Q: What does BEEF-vdW give for a neutral copper monovacancy (VCu) (6-fold site) in LaCu₇O₁₂ (Im3̄) (supercell size: 40 atoms)?
A: The average DOS within approximately ±0.4 eV of the Fermi level is 0.543 states/eV per atom.

Q: What does HSE06 give for BaSrCo2Rh4In8 (P2/m)?
A: The average DOS within approximately ±0.4 eV of the Fermi level is 0.431 states/eV per atom.

Task: estimate the GAM result for NaPrRuH₆ (F4̄3m).
Answer: average DOS within approximately ±0.4 eV of the Fermi level 0.856 states/eV per atom, spin polarization ratio near the Fermi energy 96.98 % and maximum site-projected spin moment 2.178 Bohr magnetons

Q: What does r²SCAN-L give for a neutral hafnium monovacancy (VHf) (14-fold site) in Hf₆FeSe₂ (P31m) (supercell size: 27 atoms)?
A: The average DOS within approximately ±0.4 eV of the Fermi level is 0.684 states/eV per atom.

Task: estimate the HSE06 result for a fluorine atom occupying an oxygen lattice site (FO) (next to 1 Ir and 5 Li) in Li₄IrO₅ (I4/m) (6.67% F doping).
Answer: average DOS within approximately ±0.4 eV of the Fermi level 0.129 states/eV per atom

Q: What does HSE06 give for a germanium atom occupying a gallium lattice site (GeGa) (site 1 of 2) in MgScGa₆ (P4/mmm) (site fraction 1/24)?
A: The average DOS within approximately ±0.4 eV of the Fermi level is 0.339 states/eV per atom.

Q: What does HSE06 give for Co₇Ge₃Si (P6̄m2)?
A: The average DOS within approximately ±0.4 eV of the Fermi level is 0.206 states/eV per atom, the spin polarization ratio near the Fermi energy is 0.59 % and the maximum site-projected spin moment is 1.810 Bohr magnetons.

Q: What does r²SCAN give for CoNiAl₆ (R3m)?
A: The average DOS within approximately ±0.4 eV of the Fermi level is 0.522 states/eV per atom, the spin polarization ratio near the Fermi energy is -27.58 % and the maximum site-projected spin moment is 1.684 Bohr magnetons.

Q: What does LDA (VWN) give for a sulfur atom occupying an oxygen lattice site (SO) (next to 2 Al and 1 Pt) in PtAlO₄ (I4₁md) (site fraction 1/16)?
A: The average DOS within approximately ±0.4 eV of the Fermi level is 0.426 states/eV per atom.

Task: estimate the optB88-vdW result for ScV₂B₆ (P6/mmm) (P6/mmm site ordering, fraction of unlike pairs = 50%).
Answer: average DOS within approximately ±0.4 eV of the Fermi level 0.327 states/eV per atom

Q: What does r²SCAN give for In₅GaNAs₅ (Cm) (6 GPa)?
A: The average DOS within approximately ±0.4 eV of the Fermi level is 0.083 states/eV per atom.

Q: What does PBEsol+SOC give for MnCu₂Ag₂ZnAl₂ (P4mm) (1/1 SL)?
A: The average DOS within approximately ±0.4 eV of the Fermi level is 0.369 states/eV per atom, the maximum site-projected spin moment is 3.386 Bohr magnetons and the maximum absolute m_orb over all atomic sites is 0.002 Bohr magnetons.

Q: What does r²SCAN-L give for WP2 (Cmc21)?
A: The average DOS within approximately ±0.4 eV of the Fermi level is 0.182 states/eV per atom.

Q: What does BEEF-vdW give for Au substituting for Si in Heusler MnCo2Si (Fm-3m) (1 in 8)?
A: The average DOS within approximately ±0.4 eV of the Fermi level is 0.454 states/eV per atom, the spin polarization ratio near the Fermi energy is 55.57 %, the total spin moment ms of the cell is 37.15 Bohr magnetons and the maximum site-projected spin moment is 3.052 Bohr magnetons.

Task: estimate the r²SCAN+rVV10 result for FeCo₃Pd₄Ni₆ (Pm).
Answer: average DOS within approximately ±0.4 eV of the Fermi level 0.952 states/eV per atom, spin polarization ratio near the Fermi energy -68.97 % and maximum site-projected spin moment 3.180 Bohr magnetons

Task: estimate the r²SCAN+SOC result for AlB2-type ScB₂.
Answer: average DOS within approximately ±0.4 eV of the Fermi level 0.274 states/eV per atom

Q: What does LDA give for Y₅Ti₃N₈ (R3̄m)?
A: The average DOS within approximately ±0.4 eV of the Fermi level is 0.279 states/eV per atom.

Task: estimate the BEEF-vdW result for ZrRuSi (Pnma) (+1.2% [001] uniaxial strain).
Answer: average DOS within approximately ±0.4 eV of the Fermi level 0.544 states/eV per atom

Q: What does HSE06 give for Fe₅CoNi₄ (P4/mmm)?
A: The average DOS within approximately ±0.4 eV of the Fermi level is 0.539 states/eV per atom, the spin polarization ratio near the Fermi energy is -64.27 % and the maximum site-projected spin moment is 3.262 Bohr magnetons.

Task: estimate the PBEsol result for Ba4Ag3Al (Pmm2).
Answer: average DOS within approximately ±0.4 eV of the Fermi level 0.833 states/eV per atom

Q: What does vdW-DF3-opt2 give for Li substituting for Cu (next to 4 Al and 4 Cu) in beta1-Cu3Al (Fm-3m) (8.33% Li) (remark: doubtful)?
A: The average DOS within approximately ±0.4 eV of the Fermi level is 0.290 states/eV per atom.

Task: estimate the GFN1-xTB (tight binding) result for ZrS (P6₃/mmc).
Answer: average DOS within approximately ±0.4 eV of the Fermi level 3.206 states/eV per atom

Task: estimate the PBEsol result for a neutral La-on-In antisite in LaAg3In2 (P63/mmc) (36-atom cell).
Answer: average DOS within approximately ±0.4 eV of the Fermi level 0.415 states/eV per atom

Q: What does r²SCAN give for a neutral indium monovacancy (VIn) (next to 5 In) in BaZnIn₆ (P4/mmm) (supercell size: 32 atoms)?
A: The average DOS within approximately ±0.4 eV of the Fermi level is 0.302 states/eV per atom.

Q: What does r²SCAN+rVV10 give for NbIrCo₄ (F4̄3m)?
A: The average DOS within approximately ±0.4 eV of the Fermi level is 0.959 states/eV per atom, the spin polarization ratio near the Fermi energy is -59.69 % and the maximum site-projected spin moment is 1.943 Bohr magnetons.

Task: estimate the SCAN result for ScTiMn₄ (F4̄3m) (remark: doubtful).
Answer: average DOS within approximately ±0.4 eV of the Fermi level 0.754 states/eV per atom, spin polarization ratio near the Fermi energy 10.02 % and maximum site-projected spin moment 1.293 Bohr magnetons

Q: What does PBEsol give for Ca₃Zn₂Ga (P3̄m1) ((101̄0) biaxial strain, ε∥ = +1%, ε⊥ = 0)?
A: The average DOS within approximately ±0.4 eV of the Fermi level is 0.574 states/eV per atom, the strain energy per atom is 1.036 meV/atom and the half-trace of the in-plane stress tensor (compression negative) is 0.926 GPa.

Q: What does AM05 give for Au substituting for Fe in fcc Fe (Fm-3m) (1 in 27)?
A: The average DOS within approximately ±0.4 eV of the Fermi level is 1.210 states/eV per atom, the spin polarization ratio near the Fermi energy is -59.64 %, the total spin moment ms of the cell is 68.64 Bohr magnetons and the maximum site-projected spin moment is 2.642 Bohr magnetons.

Task: estimate the r²SCAN result for a neutral C interstitial in Zr4N3 (I4/mmm) (35-atom cell).
Answer: average DOS within approximately ±0.4 eV of the Fermi level 0.394 states/eV per atom

Q: What does r²SCAN give for a chlorine atom occupying a nitrogen lattice site (ClN) (next to 3 Mo and 3 Ru) in Mo₂CrRuN₄ (P3̄m1) (site fraction 1/16)?
A: The average DOS within approximately ±0.4 eV of the Fermi level is 0.455 states/eV per atom, the spin polarization ratio near the Fermi energy is -2.76 %, the total spin moment ms of the cell is 5.986 Bohr magnetons and the maximum site-projected spin moment is 2.393 Bohr magnetons.

Task: estimate the PBEsol result for MnFeSn (Pnma) ((001) in-plane biaxial strain of -3.6%).
Answer: average DOS within approximately ±0.4 eV of the Fermi level 0.827 states/eV per atom, spin polarization ratio near the Fermi energy -32.89 %, maximum site-projected spin moment 2.610 Bohr magnetons, strain energy per atom 31.95 meV/atom and half-trace of the in-plane stress tensor (compression negative) -10.25 GPa

Task: estimate the HSE06 result for a neutral oxygen interstitial (Oᵢ) in CaNbSi₂O₇ (C2) (supercell size: 33 atoms).
Answer: average DOS within approximately ±0.4 eV of the Fermi level 0.258 states/eV per atom